Computed values

tetragonal Al2S2Te (space group No. 109)
functional: WC
E_form: -0.9 eV/atom

Sn8PbGe (space group P4/m)
functional: MACE-MPA-0 (machine-learned potential)
remark: doubtful: it relaxed to a cell whose proportions differ from the given one's by over 8%
E_form: 0.1 eV/atom

tetragonal Nb5Ge3
functional: revTPSS
E_form: -0.6 eV/atom

triclinic Li4FeW2SbO12 (space group No. 1)
functional: r2SCAN+U
E_form: -2.1 eV/atom

monoclinic CsMo2O3(PO4)2 (space group No. 14)
functional: r2SCAN+U
E_form: -2.3 eV/atom

AgGaTe2 (space group I-42d)
functional: r2SCAN+rVV10
E_form: -0.3 eV/atom
experimental value: formation enthalpy -140.2 kJ/mol

tetragonal Ba2Pd4AuGa3 (space group No. 115)
functional: r²SCAN
E_form: -0.7 eV/atom

monoclinic In2SbTe5 (space group No. 12)
functional: r2SCAN+rVV10
E_form: -0.3 eV/atom